When the barium palladium tungsten oxide BaPdWO6 (space group P312, no. 149) is calculated with r²SCAN (remark: without LO-TO splitting), the ω_max(Γ) is 769 cm⁻¹.
We ran r²SCAN on RhVO4 (space group Cmcm) (remark: without LO-TO splitting) and found that its ω_max(Γ) is 943 cm⁻¹.
When La4Y2Ge3Se3 (space group P-1) is calculated with PET-OMAD-S (machine-learned potential) (remark: without LO-TO splitting), the ω_max(Γ) is 164 cm⁻¹.
We ran r²SCAN+rVV10 on the strontium gallium aluminum selenide SrGaAlSe4 (space group P4/nbm, no. 125) (remark: without LO-TO splitting) and found that its ω_max(Γ) is 405 cm⁻¹.
When NaYAs2O7 (space group C2, no. 5) (+1% uniaxial deformation along [100]) is calculated with GGA-PBEsol (remark: without LO-TO splitting), the ω_max(Γ) is 885 cm⁻¹.
We ran r²SCAN on the Ce-Cr-Al compound CeCr2Al20 (space group Fd-3m, no. 227) (remark: without LO-TO splitting) and found that its ω_max(Γ) is 421 cm⁻¹.
We ran GGA-PBEsol on the hafnium tantalum niobium germanide Hf2TaNbGe2 (space group Immm, no. 71) (+1.5% shear, axes [001] and [010]) (remark: without LO-TO splitting) and found that its ω_max(Γ) is 281 cm⁻¹.
We ran MACE-MPA-0 (machine-learned potential) on the Ta-W compound Ta2W7 (space group P-3m1, no. 164) (remark: without LO-TO splitting) and found that its ω_max(Γ) is 194 cm⁻¹.
We ran GGA-PBEsol on the lead cadmium tin selenide Pb2CdSnSe4 (space group R3m, no. 160) (remark: without LO-TO splitting) and found that its ω_max(Γ) is 157 cm⁻¹.
When Al5As4Sb (space group I-4m2, no. 119) is calculated with GGA-PBEsol (remark: without LO-TO splitting), the ω_max(Γ) is 374 cm⁻¹.
When C6H3F5O3Se (space group P-1) (at 0.5 GPa) is calculated with rVV10 (remark: without LO-TO splitting), the ω_max(Γ) is 3237 cm⁻¹.
When TaMo3 (space group Immm) (+4.5% shear strain between [010] and [001]) is calculated with GGA-PBEsol (remark: without LO-TO splitting), the ω_max(Γ) is 269 cm⁻¹.
We ran PET-OMat-S (machine-learned potential) on InAl4As4Sb (space group R3m) (remark: without LO-TO splitting) and found that its ω_max(Γ) is 364 cm⁻¹.
When Sr2SeTe (space group P4/nmm, no. 129) is calculated with r²SCAN (remark: without LO-TO splitting), the ω_max(Γ) is 209 cm⁻¹.
We ran GGA-PBEsol on the magnesium zinc oxide Mg2ZnO3 (space group P4/nmm, no. 129) (remark: without LO-TO splitting) and found that its ω_max(Γ) is 633 cm⁻¹.
When Ca2Mg2As2O (space group I4/mmm, no. 139) is calculated with r²SCAN (remark: without LO-TO splitting), the ω_max(Γ) is 422 cm⁻¹.
When LiCuHfBr6 (space group R3) is calculated with HSE06+D3(BJ) (remark: without LO-TO splitting), the ω_max(Γ) is 263 cm⁻¹.
When the potassium copper hydride KCuH2 (space group I-42d, no. 122) is calculated with rev-vdW-DF2 (remark: without LO-TO splitting), the ω_max(Γ) is 1690 cm⁻¹.
We ran HSE06 on the iron ruthenium boride FeRuB2 (space group Imm2, no. 44) (remark: without LO-TO splitting) and found that its ω_max(Γ) is 859 cm⁻¹.
When the scandium indium yttrium nitride Sc2InYN4 (space group R3m, no. 160) is calculated with PET-OMat-S (machine-learned potential) (remark: without LO-TO splitting), the ω_max(Γ) is 600 cm⁻¹.
When the yttrium gallium selenide Y3GaSe2 (space group Immm, no. 71) ((001) plane strained biaxially by +2%) is calculated with PET-OMAD-S (machine-learned potential) (remark: without LO-TO splitting), the ω_max(Γ) is 200 cm⁻¹.
We ran LDA on PdAl2 (space group P-62m) (remark: without LO-TO splitting) and found that its ω_max(Γ) is 369 cm⁻¹.
When the lithium magnesium zinc hydride Li2MgZnH6 (space group R3, no. 146) is calculated with GGA-PBEsol (remark: without LO-TO splitting), the ω_max(Γ) is 1427 cm⁻¹.
We ran GGA-PBEsol on the yttrium scandium sulfide YScS (space group P4/nmm, no. 129) (remark: without LO-TO splitting) and found that its ω_max(Γ) is 314 cm⁻¹.